First-principles data

Ba$_2$Pd$_6$BAs in No. 166
functional: r²SCAN
E_above_hull: 50 meV/atom
cohesive energy E$_c$: 4.39 eV atom⁻¹
D(E$_F$): 0.46 per eV per atom
bare Sommerfeld coefficient: 10.9 mJ/(mol K²)
calculated density: 8.49 g/cm³